orthorhombic perovskite strontium hafnate in Pnma, No. 62 / DFT-PBEsol / cell volume V (Z = 4) 268.3 Å³
cubic Cu2 Ge1 Li1 in Fm-3m, No. 225 / DFT-r2SCAN / cell volume V 198.6 Å³ / number of formula units Z 4
SnGeSi4 in I-4m2 / WC / cell volume V (Z = 2) 271.4 Å³
cubic copper (Cu) in Fm-3m, No. 225 / DFT-PBE / cell volume V 47.73 Å³ / number of atoms in the cell 4
CdAu2F12 in C2/c / DFT-r2SCAN / cell volume V (60 atoms) 876.0 Å³ / volume per atom 14.60 Å³
trigonal As1 O6 Sb1 Sr1 in P312, No. 149 / DFT-r2SCAN / cell volume V (9 atoms) 121.5 Å³ / volume per atom 13.51 Å³
orthorhombic ordered In$_{0.5}$Ga$_{0.5}$P in Pmn2$_1$, No. 31 / PET-OMAD-S+D3(BJ) (machine-learned potential) / cell volume V 176.1 Å³ / number of atoms in the cell 8
trigonal S3 Se1 W2 in P3m1, No. 156 / DFT (LDA) / cell volume V 105.0 Å³ / number of formula units Z 1 / volume per atom 17.51 Å³
orthorhombic Ba4 Se1 Te3 in Cmmm, No. 65 / AM05 / cell volume V 654.8 Å³ / number of formula units Z 2
orthorhombic Al1 Cu3 in Pmmn, No. 59 / EAM (force field) (remark: doubtful: it relaxed to a cell whose proportions differ from the given one's by over 8%) / cell volume V (Z = 2) 93.56 Å³
tetragonal As1 F5 K2 in I4mm, No. 107 / DFT-PBEsol / cell volume V 272.8 Å³ / number of atoms in the cell 16
monoclinic O7 Ru1 Ti2 in P2$_1$/c, No. 14 / r2SCAN+rVV10 / cell volume V 840.0 Å³ / number of formula units Z 8
inverse spinel Mg2SnO4 in Imma / DFT-r2SCAN / cell volume V (Z = 4) 322.6 Å³
Ir3Si2 in P-3m1 / MS-PBEl / cell volume V (Z = 1) 69.90 Å³
cubic Fe4 Nb1 Sb4 V3 in P-43m, No. 215 / DFT-r2SCAN / cell volume V (Z = 1) 195.2 Å³ / volume per atom 16.26 Å³
tetragonal Ge2 Th3 in P4/mbm, No. 127 / DFT-r2SCAN / cell volume V (Z = 2) 266.5 Å³
cubic Pt3 Tc1 in Pm-3m, No. 221 / DFT-r2SCAN / cell volume V 61.32 Å³ / number of atoms in the cell 4
Tl4WO5 in I4 / DFT-HSE06 / cell volume V (Z = 2) 373.3 Å³ / volume per atom 18.67 Å³
ZnCd4S2Se3 in R3m / PET-MAD-S 1.6 (machine-learned potential) / cell volume V (hexagonal axes, 30 atoms) 785.4 Å³
cubic Al1 Ba1 K1 Mo1 O6 in F-43m, No. 216 / DFT-r2SCAN / cell volume V 475.2 Å³ / number of formula units Z 4 / volume per atom 11.88 Å³
trigonal Ca1 Cl6 Rb1 Sb1 in P312, No. 149 / PET-OMat-S (machine-learned potential) / cell volume V (9 atoms) 318.6 Å³
tetragonal Fe1 Mn1 Ni4 Si2 in P4/mmm, No. 123 / DFT-PBEsol / cell volume V 86.79 Å³ / number of formula units Z 1
hexagonal C1 N2 Zr3 in P-62m, No. 189 / PET-OMAD-S (machine-learned potential) / cell volume V 74.40 Å³ / number of formula units Z 1
monoclinic Au4 K1 Rb1 Te4 Tl2 in C2/m, No. 12 / DFT-r2SCAN / cell volume V 755.4 Å³ / number of formula units Z 2 / volume per atom 31.47 Å³
rutile-type silica / rev-vdW-DF2 / cell volume V (6 atoms) 47.68 Å³
orthorhombic laughing gas (N$_2$O) in Pnma, No. 62 / rev-vdW-DF2 / cell volume V 192.1 Å³ / number of formula units Z 4
hexagonal Ge1 La1 Zn1 in P-6m2, No. 187 / DFT-r2SCAN / cell volume V 69.66 Å³ / number of formula units Z 1
rhombohedral lithium hexafluoroaluminate (Li$_3$AlF$_6$) in R-3, No. 148 / DFT-PBEsol / cell volume V (hexagonal axes, 30 atoms) 288.9 Å³
In2Ga2Se3Te in Cm / PET-OMAD-S+D3(BJ) (machine-learned potential) / cell volume V 421.1 Å³ / number of formula units Z 2
ZrN in P-62m / DFT-PBEsol / cell volume V 77.42 Å³ / number of formula units Z 3
Al3PBiSb in P3m1 / DFT-PBEsol / cell volume V (Z = 2) 322.6 Å³
cubic aluminum monotelluride (AlTe) in Fm-3m, No. 225 / vdW-DF-C09 / cell volume V 201.3 Å³ / number of formula units Z 4